First-principles data

formula; symmetry; method; result
Gd3Ga2Al10; Imm2; PBE+U; "cell volume 608.7 Å³; number of formula units Z 2"
CaGa3Ru2; No. 191; DFT (r2SCAN); "cell volume 104.4 Å³; number of atoms in the cell 6"
C5Ge2Si3; No. 160; DFT-PBEsol; "volume of the unit cell (hexagonal axes) 328.2 Å³; number of formula units Z 3"
Hg3Te4Zn; No. 38; AM05; "conventional cell volume 562.9 Å³; number of formula units Z 2"
tetragonal silver indium disulfide; -; optB88-vdW; "unit cell volume (16 atoms) 400.8 Å³; volume per atom 25.05 Å³"
La8P4Se3; No. 12; PET-OMat-S (machine-learned potential); volume of the unit cell (Z = 2) 885.9 Å³
Cu2Pt; No. 164; DFT-PBEsol; "unit cell volume 38.62 Å³; number of formula units Z 1"
AsNb3; No. 86; DFT (r2SCAN); "cell volume 555.5 Å³; number of formula units Z 8"
Ag2NbP2S8; No. 62; LAK; volume of the conventional unit cell (104 atoms) 2347 Å³
CuTaW2; No. 216; PET-OMAD-S (machine-learned potential); "volume of the conventional unit cell 244.4 Å³; number of atoms in the cell 16"
AsGeO6V; No. 149; r²SCAN+rVV10; "unit cell volume (9 atoms) 96.89 Å³; volume per atom 10.77 Å³"
Cl7Cu10O16Pb2Se4; No. 8; r²SCAN+U+rVV10; "volume of the unit cell (78 atoms) 1346 Å³; volume per atom 17.25 Å³"
CaNaSi4; No. 166; DFT (r2SCAN); unit-cell volume (hexagonal axes, Z = 3) 406.6 Å³
AlIn2Zr; No. 119; AM05; "cell volume 163.2 Å³; number of formula units Z 2"
AuC2Hf3; No. 194; DFT (r2SCAN); volume of the conventional unit cell (12 atoms) 181.2 Å³
AuBr3Cs2Rb2; No. 65; PET-MAD-S 1.6+D3(BJ) (machine-learned potential); "cell volume V 701.8 Å³; number of formula units Z 2; volume per atom 43.86 Å³"